{"compound": "Fe2P-type Pd₂Si(112̄1)/rhombohedral Ba₃As₂O₈(0001)", "method": "r2SCAN+rVV10", "shortest distance across [Å]": 1.80, "interface dipole [eV]": 3.44}